Task: estimate the r2SCAN result for Sc₈C₅ (space group No. 12).
Answer: second-order elastic constant C46 0.5 GPa

Task: estimate the r2SCAN+rVV10 result for Rb2CdSnTe4 (space group I-42m).
Answer: second-order elastic constant C11 34.1 GPa, second-order elastic constant C12 12.1 GPa, second-order elastic constant C13 10.2 GPa, second-order elastic constant C33 51.1 GPa, second-order elastic constant C44 11.5 GPa and second-order elastic constant C66 10.8 GPa

Task: estimate the r2SCAN result for Y₄Ru₃ (space group No. 217).
Answer: second-order elastic constant C11 183 GPa, second-order elastic constant C12 57.0 GPa and second-order elastic constant C44 31.1 GPa

Task: estimate the r2SCAN+U result for Cu₇V₆O₁₉ (space group No. 2).
Answer: second-order elastic constant C45 11.9 GPa, second-order elastic constant C46 6.4 GPa and second-order elastic constant C56 -2.2 GPa

Task: estimate the r2SCAN result for TeOF₂ (space group No. 4).
Answer: second-order elastic constant C46 -5.0 GPa

Q: What does r2SCAN give for ScV₃O₉ (space group No. 15)?
A: The second-order elastic constant C44 is 15.6 GPa, the second-order elastic constant C55 is 33.7 GPa, the second-order elastic constant C66 is 32.9 GPa, the second-order elastic constant C15 is -4.2 GPa, the second-order elastic constant C25 is 7.6 GPa and the second-order elastic constant C35 is 8.2 GPa.

Task: estimate the r2SCAN result for NdCoSi₂ (space group No. 63).
Answer: second-order elastic constant C11 194 GPa, second-order elastic constant C12 85.4 GPa, second-order elastic constant C13 66.7 GPa, second-order elastic constant C22 227 GPa, second-order elastic constant C23 94.4 GPa and second-order elastic constant C33 222 GPa

Q: What does r2SCAN give for La₁₀In₃Sn₃ (space group No. 189)?
A: The second-order elastic constant C11 is 85.5 GPa, the second-order elastic constant C12 is 39.0 GPa, the second-order elastic constant C13 is 26.8 GPa, the second-order elastic constant C33 is 52.2 GPa and the second-order elastic constant C44 is 22.1 GPa.

Q: What does r2SCAN give for SrAgF₆ (space group No. 2)?
A: The second-order elastic constant C44 is 34.6 GPa, the second-order elastic constant C55 is 37.8 GPa, the second-order elastic constant C66 is 24.4 GPa, the second-order elastic constant C14 is 9.7 GPa, the second-order elastic constant C15 is -4.2 GPa and the second-order elastic constant C16 is -2.3 GPa.

Q: What does r2SCAN give for alpha-Hf2O(PO4)2 (space group C2/m)?
A: The second-order elastic constant C46 is 1.3 GPa.

Q: What does r2SCAN+rVV10 give for C6H8Ag2N4O6S (space group P-1)?
A: The second-order elastic constant C44 is 6.3 GPa, the second-order elastic constant C55 is 15.4 GPa, the second-order elastic constant C66 is 10.9 GPa, the second-order elastic constant C14 is 2.2 GPa, the second-order elastic constant C15 is 4.5 GPa and the second-order elastic constant C16 is 7.3 GPa.

Task: estimate the r2SCAN result for SrCu(SO₄)₂ (space group No. 2).
Answer: second-order elastic constant C45 2.5 GPa, second-order elastic constant C46 -0.9 GPa and second-order elastic constant C56 -9.5 GPa

Q: What does r2SCAN give for base-centered orthorhombic (BCO) nitinol?
A: The second-order elastic constant C44 is 107 GPa, the second-order elastic constant C55 is 92.8 GPa and the second-order elastic constant C66 is 6.3 GPa.

Q: What does r2SCAN+U give for NiRhNbO₆ (space group No. 102)?
A: The second-order elastic constant C11 is 241 GPa, the second-order elastic constant C12 is 171 GPa, the second-order elastic constant C13 is 154 GPa, the second-order elastic constant C33 is 346 GPa, the second-order elastic constant C44 is 96.6 GPa and the second-order elastic constant C66 is 185 GPa.

Task: estimate the r2SCAN result for KCu₄S₃ (space group No. 123).
Answer: second-order elastic constant C11 98.9 GPa, second-order elastic constant C12 21.5 GPa, second-order elastic constant C13 40.7 GPa, second-order elastic constant C33 69.5 GPa, second-order elastic constant C44 19.3 GPa and second-order elastic constant C66 18.6 GPa

Task: estimate the r2SCAN result for La₂Rh₂Cu (space group No. 71).
Answer: second-order elastic constant C44 4.9 GPa, second-order elastic constant C55 10.2 GPa and second-order elastic constant C66 18.7 GPa

Q: What does r2SCAN give for ZnTaO3F (space group P-1)?
A: The second-order elastic constant C44 is 32.0 GPa, the second-order elastic constant C55 is 41.3 GPa, the second-order elastic constant C66 is 27.1 GPa, the second-order elastic constant C14 is 15.5 GPa, the second-order elastic constant C15 is 11.6 GPa and the second-order elastic constant C16 is -13.3 GPa.

Task: estimate the r2SCAN result for Ir₃ZnAl₂ (space group No. 123).
Answer: second-order elastic constant C11 410 GPa, second-order elastic constant C12 165 GPa, second-order elastic constant C13 167 GPa, second-order elastic constant C33 390 GPa, second-order elastic constant C44 141 GPa and second-order elastic constant C66 140 GPa

Q: What does r2SCAN+rVV10 give for Ba₂ZnHfS₅ (space group No. 36)?
A: The second-order elastic constant C44 is 21.4 GPa, the second-order elastic constant C55 is 38.3 GPa and the second-order elastic constant C66 is 35.3 GPa.

Task: estimate the r2SCAN result for Sc₃GaN (space group No. 221).
Answer: second-order elastic constant C11 256 GPa, second-order elastic constant C12 50.7 GPa and second-order elastic constant C44 90.2 GPa

Task: estimate the r2SCAN+rVV10 result for C₂₁H₁₃CdNO₄ (space group No. 2).
Answer: second-order elastic constant C11 25.8 GPa, second-order elastic constant C12 14.0 GPa, second-order elastic constant C13 20.7 GPa, second-order elastic constant C22 31.1 GPa, second-order elastic constant C23 24.1 GPa and second-order elastic constant C33 52.3 GPa

Q: What does r2SCAN give for Sr₂RhZnN (space group No. 123)?
A: The second-order elastic constant C11 is 113 GPa, the second-order elastic constant C12 is 15.5 GPa, the second-order elastic constant C13 is 34.3 GPa, the second-order elastic constant C33 is 274 GPa, the second-order elastic constant C44 is 29.6 GPa and the second-order elastic constant C66 is 15.9 GPa.

Task: estimate the r2SCAN+U result for Ca₃Cr₂Ti₃O₁₂ (space group No. 230).
Answer: second-order elastic constant C11 241 GPa, second-order elastic constant C12 78.4 GPa and second-order elastic constant C44 62.1 GPa

Q: What does r2SCAN give for LiCd₄Ge₅O₁₄(OH) (space group No. 2)?
A: The second-order elastic constant C11 is 144 GPa, the second-order elastic constant C12 is 60.8 GPa, the second-order elastic constant C13 is 55.7 GPa, the second-order elastic constant C22 is 146 GPa, the second-order elastic constant C23 is 71.2 GPa and the second-order elastic constant C33 is 155 GPa.